DFT results

Compound	Symmetry	Case	Theory	Remark	Magnetic moment [μ_B/atom]	experimental value
K₃NaPu₂O₉	No. 164	-	r2SCAN+U	-	0.00	-
ditellurium pentoxide	No. 15	-	HSE06	-	0.00	-
VMo₂N₃	No. 31	-	r²SCAN	-	0.00	-
Mg₅TeSe₃S	No. 4	-	r²SCAN	-	0.00	-
InGaP2	Pmn21	-	HSE06	-	0.00	-
super-tetragonal bismuth ferrite	-	+3% strain applied along the [100] axis	r2SCAN+rVV10	-	0.00	BiFeO3 (perovskite): saturation moment per atom = 0.01 μB (in a saturating field, 5 K, weak ferromagnetism of canted antiferromagnet, epitaxial film, SQUID magnetometry)
Ti5B2As	I4/mcm	-	r²SCAN	-	0.33	-
Ba₃RhN₃	No. 176	-	r²SCAN	-	0.08	-
Cu₂MnAsO₆	No. 1	-	r2SCAN+U	-	0.40	-
ZnBeSe₂	No. 122	-	r²SCAN	-	0.00	-
ZrMnCuSi₂	No. 119	-	r²SCAN	-	0.00	-
Li₄MgPtS₄	No. 12	-	HSEsol	-	0.00	-
Tl3ScIn2Se6	C2/m	-	r2SCAN+rVV10	-	0.00	-
rhombohedral bismuth telluride	-	-	r²SCAN	-	0.00	-
CrFeNi2	P4/mmm	-	r²SCAN	-	0.03	-
CsAgUSe₃	No. 63	-	r2SCAN+rVV10	-	0.33	-
MnCoNiZn	F-43m	-	r²SCAN	-	1.21	-
ZnInAsTe	No. 160	-	r2SCAN+rVV10	-	0.00	-
PbAcAg₂F₈	No. 2	-	r²SCAN	-	0.08	-
KMnSiO₂F₄	No. 2	-	r2SCAN+U	the magnetic order is undecided	0.44	-
KBe₃VF₉	No. 188	-	r2SCAN+U	-	0.00	-
antiperovskite Sr₃BiN	-	-	r²SCAN	-	0.00	-
Cs₃OsO₄	No. 139	-	TM	-	0.12	-
Cs₂F	No. 194	-	r2SCAN+rVV10	the magnetic order is undecided	0.05	-